We ran full matrix elements in PBEsol, on HSE06's bands on α-V2O5 (Pmmn) (carriers: holes) and found that its full-matrix-element hole mobility is 7 cm²/Vs.